First-principles data

tetragonal V3B2 in P4/mbm, tetragonal, P_i center; r2SCAN meta-GGA (remark: with one B atom pushed out of its site); volume change on inserting one P atom: 16.2 Å^3
trigonal PtSn3O5 in P-3m1, trigonal; r2SCAN+rVV10; volume per atom: 13.9 Å3/atom
monoclinic MnH2F6 in C2/c, monoclinic; r2SCAN+U+rVV10; μ0M: 0.37 T
orthorhombic Sc3AgGa in Cmcm, orthorhombic; r2SCAN meta-GGA; 11 component of the elastic stiffness tensor in Voigt notation: 141 GPa; 12 component of the elastic stiffness tensor in Voigt notation: 63.2 GPa; 13 component of the elastic stiffness tensor in Voigt notation: 36.3 GPa; 22 component of the elastic stiffness tensor in Voigt notation: 101 GPa; 23 component of the elastic stiffness tensor in Voigt notation: 62.4 GPa; 33 component of the elastic stiffness tensor in Voigt notation: 135 GPa